First-principles data

amorphous zirconium magnesium oxide (Mg/(Zr+Mg) = 0.4) was studied in r²SCAN+rVV10 (remark: a learned potential made the glass; this method failed its lab check; its conductivities tend to be low), where its thermal conductivity at 300 K from Allen-Feldman theory equals 1.11 W/mK and its thermal diffusivity (300 K) equals 0.426 mm²/s.
amorphous Si74Mg18La8 oxynitride with 27% N was studied in r²SCAN+rVV10 (remark: a learned potential made the glass; this method failed its lab check; its conductivities tend to be low), where its thermal conductivity at 300 K from Allen-Feldman theory equals 0.961 W/mK and its thermal diffusivity (300 K) equals 0.474 mm²/s.